PET-OMat-S (machine-learned potential) run on Ru3Ni2Cu (space group P4mm, No. 99) finished: unit cell volume (Z = 1) = 75.67 Å³